orthorhombic CdAg₂SiS₂Se₂ (space group Fmm2) by r2SCAN => electron effective mass 0.16 electron masses